At the r2SCAN meta-GGA level, Cs1 Pb1 Rb1 S4 Th1 (P2/m, no. 10) shows a cell volume V of 250.6 Å³ and a number of formula units Z of 1.
At the GGA-PBEsol level, Au1 Lu1 O1 S1 (Cmme, no. 67) shows a cell volume V of 265.7 Å³ and a number of atoms in the cell of 16.